Computed values

compound  symmetry  method  remark  calculated lowest direct bandgap [eV]  calculated Eg (with SOC) [eV]  calculated Eg^dir (with SOC) [eV]
Tl3PmHo2Se6  C2/m  HSE06  4f levels left out  2.14  1.67  1.96